Within Eliashberg theory (on r2SCAN's linear response, with PBEsol's spin-orbit correction), ZrHg3 in Pm-3m (spin-orbit: if heavy) is found to have a superconducting temperature by isotropic Eliashberg theory of 1.6 K, a superconducting temperature by anisotropic Eliashberg theory in r2SCAN, with any correction for spin-orbit coupling of 1.9 K, an electron-phonon coupling λ of 0.64, a logarithmic mean energy of the phonons that couple in r2SCAN, with any correction for spin-orbit coupling of 7.6 meV, a Sommerfeld coefficient γ in r2SCAN, with any correction for spin-orbit coupling of 12.11 mJ/(mol K²) and a London penetration depth without defects in r2SCAN, with any correction for spin-orbit coupling of 61 nm. Measurements on it find a superconducting temperature of 3.28 K.

Within isotropic Eliashberg theory in r2SCAN, Ti<sub>4</sub>NbN<sub>5</sub> in I4/m is found to have a superconducting temperature by isotropic Eliashberg theory of 13.7 K.